Computed values

Crystal; Space group; Method; ΔHf [eV/atom]
CsRbMgF4; I4mm; r2SCAN meta-GGA; -3.35
IrRhGe4; P4/mmm; MS-B86bl; -0.34
BaPbPdF6; Aea2; r2SCAN meta-GGA; -2.73
K2HfH6; P-62m; HSE06 hybrid DFT; -0.39
Ag2Ga2Te3S; C2; HSEsol; -0.41
Ba2AgMg; Amm2; SevenNet-l3i5 (machine-learned potential); -0.18
GaAlP2; I-42d; PET-OMAD-S (machine-learned potential); -0.48
SrGe5Br12; C2/m; r2SCAN+rVV10; -0.84
Mg2La3Sn; Cmmm; r2SCAN meta-GGA; -0.40
Nb6SnSb; Pm-3; r2SCAN meta-GGA; -0.30
NaH2I; Pmmn; r2SCAN+rVV10; -0.69
VNi3; P63/mmc; PET-OMat-S (machine-learned potential); -0.23
Fe2B2O5; P-1; HSEsol; -2.14
BaZrAs2O8; P-3m1; SevenNet-l3i5 (machine-learned potential); -2.15
Mg3Nb2; R-3m; r2SCAN meta-GGA; 0.21
Mn5Pd6Au; Immm; r2SCAN meta-GGA; -0.52